Computed values

La2AgAlS5 [Cmc21]; r2SCAN shifted to the HSE06 gap; calculated onset above band gap 0.10 eV; onset of direct absorption at 10 per μm 3.44 eV; direct absorption at 589 nm 0.00 per μm; efficiency of an ideal solar cell 0.5 μm thick by direct absorption 15.9 %
PtK$_2$Te$_2$ [Immm, no. 71]; r2SCAN+rVV10 shifted to the HSE06 gap; calculated onset above band gap 0.95 eV; onset of direct absorption at 10 per μm 2.55 eV; direct absorption at 589 nm 0.00 per μm; efficiency of an ideal solar cell 0.5 μm thick by direct absorption 8.5 %
InLiRb$_2$P$_2$ [Ibam, no. 72]; r2SCAN+rVV10 shifted to the HSE06 gap; calculated onset above band gap 0.22 eV; onset of direct absorption at 10 per μm 2.66 eV; direct absorption at 589 nm 0.67 per μm; efficiency of an ideal solar cell 0.5 μm thick by direct absorption 17.9 %
VTe [P4/nmm, no. 129]; r2SCAN+rVV10 shifted to the HSE06 gap; calculated onset above band gap 0.33 eV
NpS$_2$I$_2$ [C2/m, no. 12]; r2SCAN+rVV10 shifted to the HSE06 gap; calculated onset above band gap 0.08 eV; onset of direct absorption at 10 per μm 2.38 eV; direct absorption at 589 nm 0.78 per μm; efficiency of an ideal solar cell 0.5 μm thick by direct absorption 20.0 %
V$_4$TlO$_8$ [Cm, no. 8]; r2SCAN+U shifted to the HSE06 gap; calculated onset above band gap 0.04 eV; onset of direct absorption at 10 per μm 1.54 eV; direct absorption at 589 nm 25 per μm; efficiency of an ideal solar cell 0.5 μm thick by direct absorption 31.6 %
ReTe$_2$Cl$_{12}$ [P$\bar{1}$, no. 2]; r2SCAN+rVV10 shifted to the HSE06 gap; calculated onset above band gap 0.10 eV; onset of direct absorption at 10 per μm 3.65 eV; direct absorption at 589 nm 0.00 per μm; efficiency of an ideal solar cell 0.5 μm thick by direct absorption 8.0 %
Ta$_2$Ac$_5$O$_{12}$ [C2/m, no. 12]; r2SCAN shifted to the HSE06 gap; calculated onset above band gap 0.03 eV; onset of direct absorption at 10 per μm 1.76 eV; direct absorption at 589 nm 0.037 per μm; efficiency of an ideal solar cell 0.5 μm thick by direct absorption 11.4 %
SnK$_2$As$_2$Se$_6$ [P$\bar{3}$, no. 147]; r2SCAN+rVV10 shifted to the HSE06 gap; calculated onset above band gap 0.35 eV; onset of direct absorption at 10 per μm 1.81 eV; direct absorption at 589 nm 8.2 per μm; efficiency of an ideal solar cell 0.5 μm thick by direct absorption 22.2 %
TiCaTlBr$_6$ [C2/c, no. 15]; r2SCAN+U+rVV10 shifted to the HSE06 gap; calculated onset above band gap 0.12 eV; onset of direct absorption at 10 per μm 3.96 eV; direct absorption at 589 nm 0.00 per μm; efficiency of an ideal solar cell 0.5 μm thick by direct absorption 6.1 %
Y$_2$Si$_9$B$_{36}$C [Cm, no. 8]; r2SCAN shifted to the HSE06 gap; calculated onset above band gap 0.34 eV; onset of direct absorption at 10 per μm 3.03 eV; direct absorption at 589 nm 0.072 per μm; efficiency of an ideal solar cell 0.5 μm thick by direct absorption 13.8 %
SrCrAs$_2$O$_8$ [C2/m, no. 12]; r2SCAN+U shifted to the HSE06 gap; calculated onset above band gap 0.10 eV; onset of direct absorption at 10 per μm 2.92 eV; direct absorption at 589 nm 0.00 per μm; efficiency of an ideal solar cell 0.5 μm thick by direct absorption 11.2 %
NaSb$_3$O$_4$Br$_2$ [Amm2, no. 38]; r2SCAN shifted to the HSE06 gap; calculated onset above band gap 1.02 eV; onset of direct absorption at 10 per μm 3.69 eV; direct absorption at 589 nm 0.00 per μm; efficiency of an ideal solar cell 0.5 μm thick by direct absorption 0.9 %
BiLiKCs [R3m, no. 160]; r2SCAN+rVV10 shifted to the HSE06 gap; calculated onset above band gap 0.06 eV; onset of direct absorption at 10 per μm 1.71 eV; direct absorption at 589 nm 38 per μm; efficiency of an ideal solar cell 0.5 μm thick by direct absorption 12.5 %
Cs2MgCdP2 [P-4m2]; r2SCAN+rVV10 shifted to the HSE06 gap; calculated onset above band gap 0.27 eV; onset of direct absorption at 10 per μm 2.89 eV; direct absorption at 589 nm 1.4 per μm; efficiency of an ideal solar cell 0.5 μm thick by direct absorption 22.6 %
ordered HfSe$_{1.5}$S$_{0.5}$ [Pmn2$_1$, no. 31]; r2SCAN+rVV10 shifted to the HSE06 gap; calculated onset above band gap 0.91 eV; onset of direct absorption at 10 per μm 2.33 eV; direct absorption at 589 nm 0.44 per μm; efficiency of an ideal solar cell 0.5 μm thick by direct absorption 15.5 %
SmPrNa$_2$Se$_4$ [P2/m, no. 10]; r2SCAN+rVV10 shifted to the HSE06 gap (remark: 4f levels left out); calculated onset above band gap 0.73 eV; onset of direct absorption at 10 per μm 3.31 eV; direct absorption at 589 nm 0.00 per μm; efficiency of an ideal solar cell 0.5 μm thick by direct absorption 2.3 %
PdTeO$_4$ [Pbcn, no. 60]; r2SCAN shifted to the HSE06 gap; calculated onset above band gap 0.04 eV; onset of direct absorption at 10 per μm 1.62 eV; direct absorption at 589 nm 38 per μm; efficiency of an ideal solar cell 0.5 μm thick by direct absorption 31.3 %
MgCaCs$_2$As$_2$ [P$\bar{4}$m2, no. 115]; r2SCAN+rVV10 shifted to the HSE06 gap; calculated onset above band gap 0.26 eV; onset of direct absorption at 10 per μm 2.82 eV; direct absorption at 589 nm 0.58 per μm; efficiency of an ideal solar cell 0.5 μm thick by direct absorption 16.4 %
orthorhombic LaZnInTe3 [#63]; r2SCAN+rVV10 shifted to the HSE06 gap; calculated onset above band gap 0.21 eV; onset of direct absorption at 10 per μm 2.42 eV; direct absorption at 589 nm 4.6 per μm; efficiency of an ideal solar cell 0.5 μm thick by direct absorption 24.8 %
LiCuO [I4/mmm]; r2SCAN shifted to the HSE06 gap; calculated onset above band gap 0.71 eV; onset of direct absorption at 10 per μm 3.10 eV; direct absorption at 589 nm 0.00 per μm; efficiency of an ideal solar cell 0.5 μm thick by direct absorption 3.3 %
BaNd2S4 [Pnma]; r2SCAN+rVV10 shifted to the HSE06 gap (remark: 4f levels left out); calculated onset above band gap 0.64 eV; onset of direct absorption at 10 per μm 3.67 eV; direct absorption at 589 nm 0.00 per μm; efficiency of an ideal solar cell 0.5 μm thick by direct absorption 3.9 %
AcNaPo$_2$ [R$\bar{3}$m, no. 166]; r2SCAN shifted to the HSE06 gap+SOC; calculated onset above band gap 0.44 eV; onset of direct absorption at 10 per μm 1.95 eV; direct absorption at 589 nm 20 per μm; efficiency of an ideal solar cell 0.5 μm thick by direct absorption 20.1 %
C22H4F10N4O2 [P-1]; r2SCAN+rVV10 shifted to the HSE06 gap; calculated onset above band gap 0.27 eV; onset of direct absorption at 10 per μm 3.35 eV; direct absorption at 589 nm 0.00 per μm; efficiency of an ideal solar cell 0.5 μm thick by direct absorption 1.8 %
BiNa$_4$H [C2/m, no. 12]; r2SCAN shifted to the HSE06 gap+SOC; calculated onset above band gap 0.17 eV; onset of direct absorption at 10 per μm 1.41 eV; direct absorption at 589 nm 27 per μm; efficiency of an ideal solar cell 0.5 μm thick by direct absorption 25.9 %
V$_2$CaK$_3$O$_8$ [C2/m, no. 12]; r2SCAN shifted to the HSE06 gap; calculated onset above band gap 0.04 eV; onset of direct absorption at 10 per μm 2.74 eV; direct absorption at 589 nm 0.00 per μm; efficiency of an ideal solar cell 0.5 μm thick by direct absorption 9.8 %
AcTlSeS [R3m, no. 160]; r2SCAN+rVV10 shifted to the HSE06 gap; calculated onset above band gap 0.50 eV; onset of direct absorption at 10 per μm 3.68 eV; direct absorption at 589 nm 0.00 per μm; efficiency of an ideal solar cell 0.5 μm thick by direct absorption 5.5 %
Tl2CeSbS4 [Imma]; r2SCAN+rVV10 shifted to the HSE06 gap; calculated onset above band gap 0.00 eV; onset of direct absorption at 10 per μm 0.90 eV; direct absorption at 589 nm 5.0 per μm; efficiency of an ideal solar cell 0.5 μm thick by direct absorption 24.1 %
RbPd(SO4)2 [C2/m]; r2SCAN shifted to the HSE06 gap; calculated onset above band gap 0.53 eV; onset of direct absorption at 10 per μm 2.82 eV; direct absorption at 589 nm 0.00 per μm; efficiency of an ideal solar cell 0.5 μm thick by direct absorption 7.6 %
Ce2OS2 [Pnma]; r2SCAN shifted to the HSE06 gap; calculated onset above band gap 0.03 eV; onset of direct absorption at 10 per μm 2.94 eV; direct absorption at 589 nm 0.00 per μm; efficiency of an ideal solar cell 0.5 μm thick by direct absorption 12.7 %
Ag2Al2SnS6 [C2/m]; r2SCAN shifted to the HSE06 gap; calculated onset above band gap 0.62 eV; onset of direct absorption at 10 per μm 3.47 eV; direct absorption at 589 nm 0.00 per μm; efficiency of an ideal solar cell 0.5 μm thick by direct absorption 3.8 %
SrLaFeRuO6 [Pc]; r2SCAN+U shifted to the HSE06 gap; calculated onset above band gap 0.12 eV; onset of direct absorption at 10 per μm 1.82 eV; direct absorption at 589 nm 51 per μm; efficiency of an ideal solar cell 0.5 μm thick by direct absorption 23.0 %